Calculated properties

Calculations on hexagonal vanadium diboride with DFT (PBE) yield a unit cell volume of 23.55 Å³ and a number of atoms in the cell of 3.
Calculations on SrPd2Ga (space group R-3m, No. 166) with DFT (PBEsol) yield a unit cell volume (hexagonal axes, Z = 3) of 256.9 Å³.
With r2SCAN meta-GGA, we obtain for Ru2NiAl3 (space group P4/mmm, No. 123) a unit cell volume of 76.92 Å³, a number of formula units Z of 1 and a volume per atom of 12.82 Å³.
Calculations on Cs2Sr2(CO3)3 (space group I213) with DFT (PBEsol) yield a unit cell volume (Z = 4) of 997.8 Å³ and a volume per atom of 15.59 Å³.
With GFN1-xTB (tight binding), we obtain for InGaAlP3 (space group P3m1, No. 156) a unit cell volume of 139.3 Å³ and a number of formula units Z of 1.
Calculations on Nb4Ru (space group C2/m) with MACE-MPA-0 (machine-learned potential) yield a unit cell volume (10 atoms) of 171.2 Å³.
Calculations on Sc4Ni3Si (space group Amm2) with r2SCAN meta-GGA yield a unit cell volume (16 atoms) of 270.2 Å³.
With DFT (PBEsol), we obtain for Nb2Cu (space group P6_3/mmc, No. 194) a unit cell volume (Z = 2) of 93.59 Å³.
Calculations on NiAg3Al3 (space group R3m, No. 160) with DFT (PBEsol) yield a unit cell volume (hexagonal axes) of 321.0 Å³ and a number of atoms in the cell of 21.
With DFT (PBEsol), we obtain for Li3N (trilithium nitride) (space group Pm-3m, No. 221) a unit cell volume (4 atoms) of 57.17 Å³ and a volume per atom of 14.29 Å³.
Calculations on HfNb2N (space group P4/nmm, No. 129) with MS1 yield a unit cell volume (Z = 2) of 119.3 Å³.
With r2SCAN meta-GGA, we obtain for UNpIr6 (space group P4/mmm) a unit cell volume (Z = 1) of 131.8 Å³.